Calculated properties

r2SCAN+rVV10 gives MnRb2Sc2Se6 (space group #12) an electron effective mass along [010] of 1.3 m₀, a m_e* (4° from [100]) of 1.8 m₀ and a m_e* (4° from c*) of 6.0 m₀.
AM05 predicts that LuPt (space group Cmcm) has a theoretical bandgap of 0.00 eV.
r2SCAN+rVV10 predicts that C7H5Cl2NO (space group P-1) has a 2p orbital population per N atom (occupied states) of 3.2, a centroid of the occupied N 2p PDOS (E_VBM = 0) of -4.46 eV, a 3p orbital population per Cl atom (occupied states) of 5.1 and a centroid of the occupied Cl 3p PDOS (E_VBM = 0) of -3.28 eV.
DFT-HSE06 predicts that BaBi2Cu2 (space group #129) has a lowest Γ-point phonon frequency excluding acoustic modes (imaginary reported as negative) of 20.52 cm^-1.
DFT-r2SCAN gives O6RuSbSr (space group #149) an O-site V_zz of 6.62 ×10²¹ V/m², an oxygen electric field gradient (EFG) asymmetry parameter of 0.96, an absolute value of the nuclear quadrupole coupling constant of oxygen of 4.10 MHz and a highest pure quadrupole resonance frequency of oxygen of 1.09 MHz.
DFT-r2SCAN gives Ni2SnY5 (space group #140) a net spin moment of 0.04 μ_B/atom.
r2SCAN0 gives Ba3Dy4O9 (space group #155) (remark: without LO-TO splitting) a highest-frequency Γ mode without LO–TO splitting of 691 cm^-1.
DFT-r2SCAN gives YbTaO4 (space group P2/c) an effective mass of electrons of 39.00 m₀.
DFT-r2SCAN predicts that La2Hf2O5Se2 (space group I4/mmm) has a convex hull distance ΔE_hull of 15 meV/atom, a cohesive energy E_c of 6.99 eV per atom, a density of 7.09 g/cc and a formation enthalpy with spin-orbit coupling of -3.363 eV per atom.
r2SCAN with HSE06 band edges predicts that V_Sb in FePtSb2Ti2 (space group #122) has a zero-phonon line for electron capture in charge state -1 of 0.80 eV, a lattice relaxation energy for electron capture by the -1 charge state of 0.12 eV, an emission peak energy for radiative electron capture in charge state -1 of 0.68 eV and an emission FWHM at 300 K for electron capture in charge state -1 of 0.19 eV.
DFT-r2SCAN predicts that Mo4Ti (space group #166) has a reflectivity for light of wavelength 450 nm of 60 %, a reflectivity for light of wavelength 550 nm of 61 %, a reflectivity for light of wavelength 633 nm of 61 % and a reflectivity for light of wavelength 650 nm of 62 %.
DFT-r2SCAN predicts that IrO6RhSr2 (space group #12) has a μ_Rh of 0.35 Bohr magnetons and a μ_Ir of 0.57 Bohr magnetons.